Calculated properties

Crystal	Symmetry	Theory	Result
K3TlBe2F8	P-3m1	DFT (r2SCAN)	effective mass of electrons in the (001) plane 1.0 m₀; effective mass of electrons along the crystallographic c axis 12 m₀
Na2CdPt2O6	C2/m	DFT (r2SCAN)	effective electron mass in the b direction 1.3 m₀; effective electron mass at 15° to the a direction 1.5 m₀; effective electron mass at 15° to the ab-plane normal 3.1 m₀
SrSnF4	No. 129	r2SCAN+rVV10	effective mass of electrons in the (001) plane 0.45 m₀; effective mass of electrons along the crystallographic c axis 47 m₀
Cs3Sc3SnS8	No. 166	r2SCAN+rVV10	effective mass of electrons in the (001) plane 0.25 m₀; effective mass of electrons along the crystallographic c axis 1.6 m₀
SrLa4Al4TiO15	Pmma	DFT (r2SCAN)	effective electron mass in the b direction 0.71 m₀; electron effective mass along [100] 8.8 m₀
Cs3CeY2S6	C2/m	r2SCAN+rVV10	effective electron mass at 3° to the ab-plane normal 0.61 m₀; effective electron mass m*_e (⊥ to that direction) 0.53 m₀
Li2TiCl6	No. 148	r2SCAN+rVV10	effective mass of electrons in the (001) plane 5.2 m₀; effective mass of electrons along the crystallographic c axis 19 m₀
Rb2SnSb2Se6	P-3	r2SCAN+rVV10	effective mass of electrons in the (001) plane 0.45 m₀; effective mass of electrons along the crystallographic c axis 0.79 m₀
Ti3Pt4Sb4	I-42m	DFT (r2SCAN)	effective mass of electrons in the (001) plane 1.2 m₀; effective mass of electrons along the crystallographic c axis 0.82 m₀
K2Mg2BiSb	No. 99	r2SCAN+rVV10	effective mass of electrons in the (001) plane 0.14 m₀; effective mass of electrons along the crystallographic c axis 0.16 m₀
CaAu2GeSe2S2	C2	r2SCAN+rVV10	effective electron mass in the b direction 0.24 m₀; effective mass of electrons along the crystallographic c axis 0.27 m₀; effective mass of electrons normal to the (100) plane 0.60 m₀
TlScSe2	No. 166	r2SCAN+rVV10	effective mass of electrons in the (001) plane 0.78 m₀; effective mass of electrons along the crystallographic c axis 7.1 m₀